[HSE06 with spin–orbit coupling] ThSe3 in P21/m, electrons: highest power factor over relaxation time (300 K) = 18 ×10¹⁰ W/(m K² s), highest power factor over relaxation time (900 K) = 83 ×10¹⁰ W/(m K² s)
[DFT-r2SCAN] tetragonal BaRu2AsP in I4mm, no. 107: nearest neighbours (Ru–P) = 2.31 Å, nearest neighbours (Ru–As) = 2.42 Å, nearest neighbours (Ba–As) = 3.45 Å
[DFT-r2SCAN] tetragonal Mg8Ga in I4/mmm, no. 139, (3 0 1) face, top layer Mg8Ga, then Mg8Ga: tensile surface stress averaged over directions = 1.2 N/m
[r2SCAN+rVV10 with HSE06 band edges] orthorhombic Mg3HgSe4 in Pmn21, no. 31, Mg-site vanadium, crystallographic site 4b, atomic coordinates (0.25, 0.33, 0.5): emission width at 300 K (hole capture at charge 0) = 0.38 eV
[r2SCAN+rVV10] triclinic Pb2B2O5 in P1, no. 1, (1 1 1) face (remark: may be polar): surface energy = 0.76 J/m2
[EAM (force field)] monoclinic NiCuAg3 in Cm, no. 8, under 8 GPa: lowest optical phonon at the zone centre (negative if imaginary) = 113.4 cm⁻¹
[DFT-r2SCAN] DyZn5 in P6/mmm: root mean square Fermi speed = 0.79 ×10⁶ m/s, coupling weighted logarithmic mean phonon energy = 11 meV, coupling weighted root mean square phonon energy = 14 meV, lambda times mean square phonon energy = 79 meV², phonon energy below which half of lambda lies = 11 meV, highest phonon energy = 34 meV
[DFT-HSE06] cubic Ba2MgCrO6 in Fm-3m, no. 225: theoretical smallest direct gap = 1.740 eV
[MACE-MPA-0+D3(BJ) (machine-learned potential)] Zr2TiS3H3I3 in Cm: lowest optical phonon at the zone centre (negative if imaginary) = 98.06 cm⁻¹
[r2SCAN+rVV10] rhombohedral Tl2SrMgCl6 in R-3, no. 148: quadrupole coupling size (Cl) = 8.00 MHz, highest NQR line (Cl) = 4.01 MHz
[r2SCAN+rVV10] Pm-3m ThRh3(110) on Cmce P(010): shortest distance across = 2.16 Å, interface dipole = -0.212 eV
[r2SCAN+rVV10] hexagonal ZrMo3Te6I2 in P63/mmc, no. 194: exfoliation energy = 22.4 meV/Å², depth of a free layer's highest filled level below the vacuum's = 5.01 eV, net moment of a free layer = 0 μB per nm², theoretical excess of a free layer's least direct gap over its band gap = 0.03 eV, theoretical excess of a free layer's band gap over the crystal's = 0.61 eV
[r2SCAN+U] TbMnO3 in Pnma: net moment without 4f moments = 4 μB per formula unit, magnetisation without 4f moments = 0.82 T
[DFT-r2SCAN] orthorhombic ZrNiIn2 in Cmcm, no. 63: electrons per atom (filled shells, In 5p) = 2.4, band centre from the Fermi level (filled shells, In 5p) = -3.48 eV
[DFT-r2SCAN] cubic Ti6ZnSn in Pm-3, no. 200, (1 0 0) face: surface energy = 1.77 J/m2
[DFT-r2SCAN] monoclinic K4GeO3(NH2)2 in P21/c, no. 14: electrons per atom (filled shells, O 2p) = 5.2, band centre from the valence band top (filled shells, O 2p) = -1.48 eV, electrons per atom (filled shells, N 2p) = 4.4, band centre from the valence band top (filled shells, N 2p) = -3.15 eV, electrons per atom (filled shells, H 1s) = 0.4, band centre from the valence band top (filled shells, H 1s) = -6.03 eV
[DFT-PBEsol] GeZrO3 in Pm-3m: volume = 13.6 Å³/atom
[r2SCAN+rVV10] Cs2HgF in C2/m: permittivity at 633 nm (ε1) = 1.4, permittivity at 633 nm (ε2) = 2.1
[DFT-r2SCAN] orthorhombic LuGa2 in Imma, no. 74: volume = 18.9 Å³/atom
[optB88-vdW] Cd2HgZnTe4 in R3m (remark: doubtful: it includes the strain energy of another functional's geometry): formation energy = -0.32 eV/atom
[r2SCAN+rVV10 with HSE06 band edges] monoclinic ZrS3 (zirconium trisulfide) in P21/m, no. 11, H interstitial defect (H_{i}), optimal growth conditions for forming the defect: formation energy with Fermi level at valence band top (charge +1) = 0.32 eV, formation energy with Fermi level at valence band top (charge 0) = 1.99 eV, formation energy with Fermi level at valence band top (charge -1) = 2.54 eV
[DFT-r2SCAN] orthorhombic MgUB2O7 in Pbcm, no. 57: mean Bader basin volume (Mg) = 4.7 Å³, mean Bader basin volume (U) = 14.7 Å³, mean Bader basin volume (B) = 1.8 Å³, mean Bader basin volume (O) = 16.9 Å³
[r2SCAN+rVV10] NaLiGe2Br6 in C2/c: energy above hull = 30 meV/atom, cohesive energy = 2.99 eV/atom, density = 3.72 g/cm³
[DFT-r2SCAN] Y2Si in Pnma: magnetic moment = 0.61 μB/atom